First-principles data

Q: What does r²SCAN give for HoAuGe (P63mc)?
A: The total DOS at the Fermi energy calculated with SOC is 0.11 per eV per atom.

Q: What does r²SCAN give for barium copper iridium oxide (BaCuIrO5) (P-1, no. 2)?
A: The total DOS at the Fermi energy calculated with SOC is 0.36 per eV per atom.

Task: estimate the r²SCAN result for HfTiSi (hafnium titanium silicide) (P4/nmm).
Answer: total DOS at the Fermi energy calculated with SOC 0.46 per eV per atom and cohesive energy E$_c$ including the spin-orbit interaction 5.89 eV/atom

Q: What does r²SCAN+rVV10 give for Sc$_2$Rb$_2$Sb$_2$S (I4/mmm)?
A: The total DOS at the Fermi energy calculated with SOC is 0.19 per eV per atom.

Q: What does r²SCAN give for intermetallic Ti$_3$Ta$_2$Nb$_7$ (Immm)?
A: The total DOS at the Fermi energy calculated with SOC is 1.48 per eV per atom and the cohesive energy E$_c$ including the spin-orbit interaction is 6.08 eV/atom.

Q: What does r²SCAN give for intermetallic Hf$_3$Ti$_2$Sn$_3$ (P6$_3$/mcm)?
A: The total DOS at the Fermi energy calculated with SOC is 0.53 per eV per atom.

Task: estimate the r²SCAN result for ordered Hf$_{1.5}$Ti$_{0.5}$Cu (P4mm).
Answer: total DOS at the Fermi energy calculated with SOC 0.47 per eV per atom and cohesive energy E$_c$ including the spin-orbit interaction 5.22 eV/atom

Task: estimate the r²SCAN result for SrIrPtGe2 (P4/nmm).
Answer: total DOS at the Fermi energy calculated with SOC 0.38 per eV per atom

Task: estimate the r²SCAN result for Ir$_5$Mn$_2$GeB$_2$ (P4/mbm).
Answer: total DOS at the Fermi energy calculated with SOC 0.16 per eV per atom

Q: What does r²SCAN give for intermetallic SrIr$_2$Al$_9$ (P6/mmm)?
A: The total DOS at the Fermi energy calculated with SOC is 0.12 per eV per atom.

Task: estimate the r²SCAN result for intermetallic Sc$_5$Sn$_3$ (I4/mcm).
Answer: total DOS at the Fermi energy calculated with SOC 0.49 per eV per atom

Q: What does r²SCAN give for intermetallic Au$_2$ZnBi (P2$_1$/m)?
A: The total DOS at the Fermi energy calculated with SOC is 0.34 per eV per atom.

Task: estimate the r²SCAN result for Remeika phase Sn$_{13}$Ru$_4$La$_3$.
Answer: total DOS at the Fermi energy calculated with SOC 0.43 per eV per atom

Task: estimate the r²SCAN+rVV10 result for SrZrSb (strontium zirconium antimonide) (P4/nmm).
Answer: total DOS at the Fermi energy calculated with SOC 0.33 per eV per atom

Task: estimate the r²SCAN+rVV10 result for La$_4$Sb$_2$Te (I$\bar{4}$2d).
Answer: total DOS at the Fermi energy calculated with SOC 0.97 per eV per atom

Task: estimate the r²SCAN+rVV10 result for Bi$_2$Sn$_2$Te$_5$ (bismuth tin telluride) (P$\bar{3}$m1).
Answer: total DOS at the Fermi energy calculated with SOC 0.05 per eV per atom